Be4HfN4 in P2/c
functional: r²SCAN
net magnetic moment: 0.00 μB/formula unit

VMnAgCl6 in P-31c, #163
functional: r2SCAN+U
magnetic moment per formula unit: 7.00 μB

LaSr2 in P4/nmm, #129
functional: revTPSS
net moment per formula unit: 0.00 μB

In2Ni2O5 in P-1, #2
functional: r2SCAN+U
remark: the magnetic order is undecided
magnetic moment per formula unit: 1.00 μB

ThEuAs2 in R-3m, #166
functional: r2SCAN+rVV10
net magnetic moment: 0.00 μB/formula unit

inverse Heusler CoMn2Ge
functional: DFT-LDA
remark: doubtful
total magnetic moment: 2.96 μB per formula unit

K2NiF4-type K2CoF4 in I4/mmm
functional: GGA-PBEsol
total magnetic moment: 0.00 μB/formula unit

ZnCu3MnHf in R3m, #160
functional: PBEsol+SOC
remark: not the ground state
magnetic moment per formula unit: 2.75 μB